First-principles data

ScZrN$_{2}$ in No. 194 by PBEsol => magnetic moment 0.00 μB per formula unit